Calculated properties

FeNbO4 [Cmmm]; PBEsol (remark: not the ground state); cell volume V: 132.2 Å³; number of formula units Z: 2; volume per atom: 11.02 Å³
ZrTiSi [I4/mmm, No. 139]; r2SCAN; cell volume V (Z = 4): 212.4 Å³
Ra2ZnSeO6 [Fm-3m, No. 225]; AM05+U; cell volume V (Z = 4): 527.0 Å³
MgScRhPt [F-43m]; HSE06; cell volume V: 255.1 Å³; number of atoms in the cell: 16
Ni4TiSiO8 [F-43m, No. 216]; CHGNet 0.3.0 (machine-learned potential); cell volume V: 570.2 Å³; number of formula units Z: 4; volume per atom: 10.18 Å³
Y3MgIn2 [Cmmm, No. 65]; r2SCAN; cell volume V: 320.0 Å³; number of atoms in the cell: 12
Ti3As2S6 [R-3m]; r2SCAN+rVV10; cell volume V (hexagonal axes, 33 atoms): 677.8 Å³
NaLiMgZrSe4 [P2/m, No. 10]; r2SCAN; cell volume V (8 atoms): 174.8 Å³
m-hafnium oxide; PBE; cell volume V: 141.6 Å³; number of formula units Z: 4; volume per atom: 11.80 Å³
L12 AgPt3 [Pm-3m, No. 221]; revPBE; cell volume V: 64.77 Å³; number of atoms in the cell: 4
YScGe [P4/nmm]; HISS+SOC; cell volume V: 138.6 Å³; number of formula units Z: 2
InBPSb [Pmm2, No. 25]; PBEsol; cell volume V: 85.94 Å³; number of atoms in the cell: 4; volume per atom: 21.48 Å³